crystal  space group  case  functional  remark  result
AgAuNiBi  P3m1, No. 156  -  HISS+SOC  -  density of states within about 0.2 eV of the Fermi level 0.318 states/eV per atom; mean Fermi velocity 7.736 10⁵ m/s
EuSe2  P4/nmm, No. 129  -  PBEsol  -  density of states within about 0.2 eV of the Fermi level 1.704 states/eV per atom; spin polarisation near the Fermi level 89.81 %; largest spin moment on one atom 6.326 μB
Pt2RhAl  P4/mmm  -  r²SCAN+rVV10  -  density of states within about 0.2 eV of the Fermi level 0.614 states/eV per atom; mean Fermi velocity 5.286 10⁵ m/s
Hf4BC3  Pm-3m, No. 221  -  HSE06  -  density of states within about 0.2 eV of the Fermi level 0.197 states/eV per atom
NbNi5  Cmmm  -  HSE06  doubtful: the average over energy may be far from the value at the Fermi level itself, and can even change the other way  density of states within about 0.2 eV of the Fermi level 0.448 states/eV per atom
Ir4Cd4AlB  C2/m, No. 12  constrained to the Ir4In4AlB lattice  PBEsol  -  density of states within about 0.2 eV of the Fermi level 0.373 states/eV per atom
Au4AgIn  C2/m, No. 12  uniaxially strained by +0.8% along [001]  vdW-DF3-opt1  -  density of states within about 0.2 eV of the Fermi level 0.320 states/eV per atom
Ag4In(10-11)  R-3m, No. 166  7.7 Å slab  r2SCAN  -  density of states within about 0.2 eV of the Fermi level 0.323 states/eV per atom
Fe2PtMnNi4  P4/mmm  -  PBEsol  -  density of states within about 0.2 eV of the Fermi level 1.013 states/eV per atom; spin polarisation near the Fermi level -10.16 %; largest spin moment on one atom 2.912 μB; orbital moment of the most magnetic element 0.005 μB; shear modulus (Hill average) 96.06 GPa; Young's modulus (Hill average) 248.7 GPa
Zr2CN  Pmma, No. 51  -  LDA  -  density of states within about 0.2 eV of the Fermi level 0.376 states/eV per atom
TaPt2S3Se3  Cm, No. 8  +1.2% equibiaxial strain in (100)  rev-vdW-DF2  -  density of states within about 0.2 eV of the Fermi level 0.498 states/eV per atom; energy relative to the unstrained cell 1.389 meV/atom; mean in-plane stress, positive in tension 0.885 GPa
ScZrS  P4/nmm, No. 129  -  PBEsol  -  density of states within about 0.2 eV of the Fermi level 0.669 states/eV per atom; shear modulus (Hill average) 42.87 GPa; Young's modulus (Hill average) 110.1 GPa; elastic constant C11 150.2 GPa; elastic constant C12 98.61 GPa; elastic constant C13 61.33 GPa
Nb5Ni2  I4/mmm, No. 139  pressurized to 16 GPa  LDA  -  density of states within about 0.2 eV of the Fermi level 0.957 states/eV per atom
AgAuIn8  C222  -  PBEsol  doubtful  density of states within about 0.2 eV of the Fermi level 0.382 states/eV per atom
ZrMo2CN2  I4mm, No. 107  constrained to the ZrNb2CN2 lattice  HSE06  -  density of states within about 0.2 eV of the Fermi level 0.347 states/eV per atom
Lu4CuIn3  P4/mmm  -  r2SCAN  -  density of states within about 0.2 eV of the Fermi level 0.597 states/eV per atom
Zn2PbO4  Cmmm, No. 65  -  PBEsol  -  density of states within about 0.2 eV of the Fermi level 0.118 states/eV per atom
Sb3Te4  R-3m  -  LDA  -  density of states within about 0.2 eV of the Fermi level 0.504 states/eV per atom
InGa2Zn  P4/mmm, No. 123  constrained to the InGa2Sn lattice  PBEsol  -  density of states within about 0.2 eV of the Fermi level 0.471 states/eV per atom
MnNi3Al2  P4/mmm, No. 123  -  SCAN  -  density of states within about 0.2 eV of the Fermi level 0.503 states/eV per atom; spin polarisation near the Fermi level -29.26 %; largest spin moment on one atom 3.639 μB
PdNi2Ga  P4/mmm, No. 123  -  HSE06  doubtful: it relaxed to a cell whose proportions differ from the given one's by over 8%  density of states within about 0.2 eV of the Fermi level 0.244 states/eV per atom; spin polarisation near the Fermi level 7.64 %; largest spin moment on one atom 0.791 μB
Ga4AlN2As3  R3m  -  MS-B86bl  -  density of states within about 0.2 eV of the Fermi level 0.062 states/eV per atom
Cd4HgO5  C2/m, No. 12  (001) biaxial strain, ε∥ = +3.6%, ε⊥ = 0  AM05  doubtful: the average over energy may be far from the value at the Fermi level itself, and can even change the other way  density of states within about 0.2 eV of the Fermi level 0.284 states/eV per atom
PtGe2  Pnnm  -  HSE06  -  density of states within about 0.2 eV of the Fermi level 0.270 states/eV per atom; shear modulus (Hill average) 64.54 GPa; Young's modulus (Hill average) 166.9 GPa; Poisson's ratio (Hill average) 0.293; longitudinal speed of sound in a polycrystal 4.528 km/s; transverse speed of sound in a polycrystal 2.450 km/s